{"compound": "hexagonal CW", "system": "+2.4% uniaxial strain along [0001], other dimensions held", "method": "GGA-PBEsol", "min. optical phonon freq. at Γ (imag. as negative) [1/cm]": 532.6}
{"compound": "SrMgCu2Ge2", "space_group": "P-3m1", "system": "on the lattice of SrMgZn2Ge2", "method": "HSE", "electronic density of states near the Fermi level (within about 0.2 eV) [states/eV per atom]": 0.431}
{"compound": "Ca2CrN3", "space_group": "P-1", "method": "GW (G₀W₀@r2SCAN)", "calculated minimum direct band gap [eV]": 1.88, "VBM quasiparticle weight Z": 0.71, "quasiparticle renormalization factor Z at the CBM": 0.73}
{"compound": "CaMn2NP", "system": "(100)-cut slab, about 7 Å thick (on the ordered crystal's own axes), with Ni for the outermost Mn", "method": "r²SCAN", "net magnetization [μB/atom]": 0.34}
{"compound": "CSi7", "space_group": "P-43m", "method": "HSE06 + spin-orbit coupling", "undoped thermopower S at 300 K with relaxation time inversely proportional to the DOS [μV K⁻¹]": -330, "undoped thermopower S at 600 K with relaxation time inversely proportional to the DOS [μV K⁻¹]": -202, "undoped thermopower S at 900 K with relaxation time inversely proportional to the DOS [μV K⁻¹]": -148}
{"compound": "In2O49P12Si2Ti6", "space_group": "R-3", "method": "r²SCAN", "Bader partial charge averaged over In sites [e]": 2.13, "Bader partial charge averaged over Ti sites [e]": 2.47, "Bader partial charge averaged over Si sites [e]": 3.38, "Bader partial charge averaged over P sites [e]": 3.92, "Bader partial charge averaged over O sites [e]": -1.49}
{"compound": "LaNi2Sn4Sr", "space_group": "Amm2", "method": "r²SCAN", "ρλ along the worst axis [×10⁻¹⁶ Ω m²]": 31.7}
{"compound": "Al3Ga2P2Sb3", "space_group": "R3m", "system": "at 1.5 GPa", "method": "r²SCAN", "min. optical phonon freq. at Γ (imag. as negative) [1/cm]": 38.02}